DFT results

We ran r2SCAN+rVV10 on cubic perovskite CsGeBr$_3$ and found that its average volume per atom is 33.1 Å^3/atom.

We ran r2SCAN on InNbO4 [Pnc2] and found that its largest linear electro-optic coefficient is 8.00 pm/V, its maximum electro-optic figure of merit n³r is 81.4 pm/V and its maximum electro-optic figure of merit n³r/ε (ε along the field) is 4.61 pm/V.

When GdPtSn [Pnma] is calculated with r2SCAN, the bulk modulus B$_0$ is 115 GPa.

We ran r2SCAN + SOC on electrons in the conduction band of CuZn$_2$AlS$_4$ [I$\bar{4}$2m] and found that its (S²σ/τ)_max at T = 600 K subject to abs(S) ≥ 100 μV/K is 5.2 ×10¹⁰ W/(m K² s) and its (S²σ/τ)_max at T = 900 K subject to abs(S) ≥ 100 μV/K is 12 ×10¹⁰ W/(m K² s).

We ran r2SCAN+rVV10 shifted to the HSE06 gap on CrZr6I12 [R-3] and found that its computed absorption onset relative to the band gap is 0.18 eV, its direct absorption edge (α = 10 μm⁻¹) is 2.66 eV, its direct optical absorption coefficient α at λ = 589 nm is 0.12 per μm and its ideal solar conversion efficiency of a 0.5 micron thick PV cell without phonon-assisted absorption is 16.6 %.

When HfSi5C6 [R3] (-1.5% biaxial strain in the (0001) plane) is calculated with r2SCAN, the low-frequency dielectric constant is 12.7.

We ran r2SCAN on 193Ir Mössbauer spectroscopy of CrFe$_2$Ir$_3$ [Cmmm] and found that its average isomer shift relative to Ir metal is 0.67 mm/s.

When ThSbSe [P4/nmm] is calculated with r2SCAN+rVV10, the bulk modulus B$_0$ is 87 GPa.